Computed values

We ran r2SCAN on a (210)-oriented ZrMnP surface [Pnma] (terminated by P over Zr) and found that its out-of-plane displacement of outer phosphorus atoms (positive away from the slab centre) is 0.04 Å.

When a (10$\bar{1}$4)-oriented TlTmSe$_{2}$ surface [R$\bar{3}$m] (terminated by Se over TlTm) is calculated with r2SCAN+rVV10, the out-of-plane displacement of outer selenium atoms (positive away from the slab centre) is -0.03 Å.